DFT results

formula & symmetry & method & remark & result \\
\hline
Mg$_3$CdZn$_2$S$_6$ & Cm, no. 8 & DFT-HSE06 & - & cell volume 532.4 Å³; number of atoms in the cell 24 \\
NiSb$_2$Se$_6$ & C2/m, no. 12 & r2SCAN+rVV10 & - & cell volume 426.3 Å³; number of atoms in the cell 18 \\
SnGe & Pmma, no. 51 & DFT (LDA) & - & cell volume 109.0 Å³; number of atoms in the cell 4 \\
Zr & Fm-3m & PET-MAD-S 1.6 (machine-learned potential) & - & cell volume 94.45 Å³; number of atoms in the cell 4 \\
CaInBr$_3$ & Cmcm, no. 63 & DFT-r2SCAN & - & cell volume (Z = 4) 655.4 Å³ \\
LuMg$_2$Rh & Cmcm, no. 63 & DFT-r2SCAN & - & cell volume 329.8 Å³; number of formula units Z 4; volume per atom 20.61 Å³ \\
Ni$_2$Cu$_5$ & C2/m, no. 12 & DFT-PBEsol & - & cell volume (14 atoms) 153.7 Å³ \\
SrLa$_{12}$Co$_6$ & Im$\bar{3}$, no. 204 & DFT-r2SCAN & - & cell volume 1121 Å³; number of atoms in the cell 38 \\
perovskite calcium titanium trioxide & Pnma, no. 62 & DFT-PBEsol & - & cell volume (20 atoms) 221.1 Å³; volume per atom 11.05 Å³ \\
WAl$_3$ & P4/mmm, no. 123 & PET-OMat-S (machine-learned potential) & - & cell volume (Z = 1) 63.95 Å³ \\
Cu$_2$SiO$_4$ & I$\bar{4}$2m, no. 121 & SevenNet-l3i5 (machine-learned potential) & not the ground state & cell volume 165.7 Å³; number of formula units Z 2; volume per atom 11.83 Å³ \\
hexagonal tungsten silicide & P6$_2$22, no. 180 & MACE-MPA-0+D3(BJ) (machine-learned potential) & - & cell volume (Z = 3) 118.0 Å³ \\